crystal	space group	system	functional	ZPL (e⁻ capture at q = +1) [eV]	Franck–Condon shift for electron capture at charge +1 [eV]	average vibrational quantum for electron capture by a centre of charge +1 [meV]	lower bound on the HR factor for electron capture at charge +1	configuration-coordinate crossing-point barrier for electron capture by the +1 charge state [eV]	luminescence band maximum for radiative capture of an electron by the defect with charge +1 [eV]
tetragonal MgZn3Se4	I-42m, #121	Se self-interstitial	r2SCAN with HSE06 band edges	2.29	0.31	26	11.8	3.20	1.98
rhombohedral barium titanate	R3m, #160	O self-interstitial	HSE06	3.29	1.19	105	11.3	0.93	2.10